First-principles data

Formula & Space group & System & Method & Result \\
\hline
Ru4IrGa5 & P4/mmm & - & r²SCAN & energy above the convex hull 14 meV/atom; cohesive energy (E_coh) 5.02 eV per atom; electronic density of states at the Fermi level N(EF) 0.69 per eV per atom; bare electronic specific heat coefficient γ 16.3 mJ/(mol K²); theoretical density 11.6 g/cm³; formation energy E_f calculated with spin–orbit coupling (SOC) -0.360 eV per atom \\
AsN2Se2 & C2/m & - & r2SCAN+rVV10 & energy above the convex hull 84 meV/atom; cohesive energy (E_coh) 3.61 eV per atom; electronic density of states at the Fermi level N(EF) 0.38 per eV per atom; bare electronic specific heat coefficient γ 4.45 mJ/(mol K²); theoretical density 3.87 g/cm³ \\
intermetallic Mo3Pt3Co2 & Pmm2 & - & PBEsol+DMFT & γ 46.536 mJ/(mol K²) \\
Rh2Cu & C2/m & - & r²SCAN & energy above the convex hull 70 meV/atom; cohesive energy (E_coh) 4.86 eV per atom; electronic density of states at the Fermi level N(EF) 1.08 per eV per atom; bare electronic specific heat coefficient γ 7.65 mJ/(mol K²); theoretical density 11.32 g/cm³ \\
BiCu3O2(SeO3)2I & Pmmn & - & r2SCAN+rVV10 & vib. entropy (50 K) 46 J/(mol K); vib. entropy (100 K) 129 J/(mol K); vib. entropy (200 K) 270 J/(mol K); vib. entropy (298 K) 380 J/(mol K); vib. entropy (600 K) 609 J/(mol K); vib. entropy (1000 K) 792 J/(mol K) \\
intermetallic TiIrCo4 & F-43m & uniaxial strain ε = +2.4% along [001] & PBEsol+DMFT & γ 87.60 mJ/(mol K²) \\
yttrium nickel phosphide (YNiP2) & I-4m2 & (100) face, 3.8 Å thick & PBEsol+DMFT & γ 4.708 mJ/(mol K²) \\
intermetallic Ti3Cu2Ga4 & C2/m & - & r²SCAN & energy above the convex hull 7 meV/atom; cohesive energy (E_coh) 4.10 eV per atom; electronic density of states at the Fermi level N(EF) 0.46 per eV per atom; bare electronic specific heat coefficient γ 9.63 mJ/(mol K²); theoretical density 6.92 g/cm³ \\
octalithium stannate (Li8SnO6) & R-3 & - & r²SCAN & molar heat capacity at constant volume at 50 K 15 J/(mol K); molar heat capacity at constant volume at 100 K 70 J/(mol K); molar heat capacity at constant volume at 200 K 195 J/(mol K); molar heat capacity at constant volume at 298 K 267 J/(mol K); molar heat capacity at constant volume at 600 K 342 J/(mol K); molar heat capacity at constant volume at 1000 K 362 J/(mol K) \\
sodium nickel oxide (NaNi3O6) & C2/m & - & PBEsol, harmonic & upper bound over lower bound of the lowest phononic bandgap from DFT-PBEsol (taken as 1 without a gap) 1; zero-point vibrational energy calculated with PBEsol 72.7 meV/atom; phonon entropy at 298 K calculated with the PBEsol functional 166 J/(mol K); volumetric heat capacity at 298 K (PBEsol, harmonic approximation) 2.624 MJ/(m³·K) \\
barium niobium oxide (BaNb5O13) & Pbcm & - & r²SCAN & energy above the convex hull 2 meV/atom; cohesive energy (E_coh) 6.73 eV per atom; electronic density of states at the Fermi level N(EF) 0.12 per eV per atom; bare electronic specific heat coefficient γ 5.3 mJ/(mol K²); theoretical density 5.23 g/cm³ \\
lanthanum cobalt boride (LaCo12B6) & R-3m & - & r²SCAN & energy above the convex hull 0.0 meV/atom; cohesive energy (E_coh) 5.39 eV per atom; electronic density of states at the Fermi level N(EF) 0.53 per eV per atom; bare electronic specific heat coefficient γ 23.9 mJ/(mol K²); theoretical density 7.97 g/cm³ \\